{"compound": "BiMg14Si", "space_group": "P-6m2", "method": "r2SCAN meta-GGA", "real permittivity ε′ at 633 nm": -32, "imaginary part of the dielectric function at 633 nm": 25}
{"compound": "Ag3SiF7", "space_group": "Cm", "method": "r2SCAN meta-GGA", "Frohlich constant for electrons": 4.66, "polaron binding energy E_pol (electron) [meV]": 142, "electron polaron effective mass [m_0]": 2.0, "Fröhlich coupling constant α for holes": 14.8, "average energy of the polar longitudinal-optic modes [meV]": 28}
{"compound": "BiBr6CsPb", "space_group": "P312", "method": "DFT (PBEsol)", "remark": "without LO-TO splitting", "highest Γ-point phonon frequency [cm⁻¹]": 148}
{"compound": "P4Zr7", "space_group": "C2/m", "method": "DFT (PBEsol)", "relative increase in electrical resistivity with temperature at 300 K [% per K]": 0.37, "specific electrical resistance at 77 K [μΩ·cm]": 15, "electrical resistivity ρ at 300 K of a 8 nm wire oriented along the most favourable of the three axes [μΩ·cm]": 96, "current-weighted carrier mean free path ℓ (300 K) [nm]": 2.9, "transport relaxation time τ_tr (Drude model, 300 K) [fs]": 11, "electronic thermal conductivity from the Wiedemann–Franz law at 300 K [W/mK]": 6.7}
{"compound": "CaMo6Te8", "space_group": "R-3", "method": "r2SCAN+rVV10", "electronic density of states N(E_F) with SO coupling [per eV per atom]": 0.37}
{"compound": "CGeSbY4", "space_group": "Cmcm", "method": "r2SCAN meta-GGA", "bulk resistivity times mean free path along the axis where the product is largest [×10⁻¹⁶ Ω m²]": 32.1}
{"compound": "AgNaS3U", "space_group": "P21/m", "method": "r2SCAN meta-GGA", "electric field gradient (EFG) V_zz at sodium nuclei [×10²¹ V/m²]": 0.39, "quadrupole asymmetry parameter for sodium": 0.13, "absolute value of eQV_zz/h at the sodium nucleus [MHz]": 0.974, "highest NQR transition frequency for Na [MHz]": 0.489, "electric field gradient (EFG) V_zz at silver nuclei [×10²¹ V/m²]": -5.94, "quadrupole asymmetry parameter for silver": 0.25}
{"compound": "AlLa4O12Y3", "space_group": "P-1", "system": "(100)-plane biaxial strain: +2.4%, cell clamped out of plane", "method": "DFT (PBEsol)", "calculated band gap [eV]": 4.12}